Computed values

Within evGW0 from r2SCAN, HgSH (space group P21/c) is found to have a minimum vertical QP gap in eigenvalue-only self-consistent GW with fixed W (evGW0) of 3.27 eV.